Computed values

crystal, space group, functional, result
AlPdY2, P4/mmm, DFT (r2SCAN), elastic constant (C11) 118 GPa; elastic constant (C12) 58.7 GPa; elastic constant (C13) 66.3 GPa; elastic constant (C33) 82.7 GPa; elastic constant (C44) 40.7 GPa; elastic constant (C66) 51.0 GPa
GaCr4C2P, P-6m2, DFT (r2SCAN), elastic constant (C11) 226 GPa; elastic constant (C12) 102 GPa; elastic constant (C13) 78.5 GPa; elastic constant (C33) 284 GPa; elastic constant (C44) 114 GPa
Rb2Rh(NO3)5·H2O, P-1, DFT (r2SCAN), elastic constant (C44) 10.6 GPa; elastic constant (C55) 10.8 GPa; elastic constant (C66) 10.4 GPa; elastic constant (C14) 3.5 GPa; elastic constant (C15) -2.9 GPa; elastic constant (C16) -1.8 GPa
NiPdB2O6, R-3, r2SCAN+U, elastic constant (C15) 10.8 GPa
YbRhIn2, Cmcm, DFT (r2SCAN), elastic constant (C44) 38.2 GPa; elastic constant (C55) 66.4 GPa; elastic constant (C66) 28.9 GPa
Co4Fe3Mn, Im-3m, DFT (r2SCAN), elastic constant (C11) 326 GPa; elastic constant (C12) 142 GPa; elastic constant (C44) 154 GPa
Ca3PdGe3, Cmcm, DFT (r2SCAN), elastic constant (C11) 115 GPa; elastic constant (C12) 35.5 GPa; elastic constant (C13) 47.1 GPa; elastic constant (C22) 113 GPa; elastic constant (C23) 34.7 GPa; elastic constant (C33) 108 GPa
Ni9Sb2As, P4/mmm, DFT (r2SCAN), elastic constant (C11) 266 GPa; elastic constant (C12) 151 GPa; elastic constant (C13) 148 GPa; elastic constant (C33) 252 GPa; elastic constant (C44) 72.1 GPa; elastic constant (C66) 66.6 GPa
ordered PtGa0.75Al0.25, R3, DFT (r2SCAN), elastic constant (C15) -0.6 GPa
Ti4Sc2O9, Cc, r2SCAN+U and HSE06, elastic constant (C46) 4.2 GPa
V2Ni3Pd, Pmm2, DFT (r2SCAN), elastic constant (C11) 260 GPa; elastic constant (C12) 225 GPa; elastic constant (C13) 119 GPa; elastic constant (C22) 284 GPa; elastic constant (C23) 194 GPa; elastic constant (C33) 361 GPa
TaLu3O7, C2221, DFT (r2SCAN), elastic constant (C44) 104 GPa; elastic constant (C55) 105 GPa; elastic constant (C66) 76.7 GPa
In8As7P, F-43m, r2SCAN+rVV10, elastic constant (C11) 86.3 GPa; elastic constant (C12) 48.9 GPa; elastic constant (C44) 39.3 GPa
BaNi3P4O14, P21/c, r2SCAN+U, elastic constant (C46) 0.0 GPa
La3Ni2Ru2P4, P-3m1, DFT (r2SCAN), elastic constant (C11) 195 GPa; elastic constant (C12) 111 GPa; elastic constant (C13) 88.1 GPa; elastic constant (C33) 184 GPa; elastic constant (C44) 69.0 GPa; elastic constant (C14) -3.3 GPa
Ga2MnSe2S2, P1, DFT (r2SCAN), elastic constant (C44) 34.6 GPa; elastic constant (C55) 34.0 GPa; elastic constant (C66) 28.3 GPa; elastic constant (C14) -0.6 GPa; elastic constant (C15) -0.9 GPa; elastic constant (C16) -2.0 GPa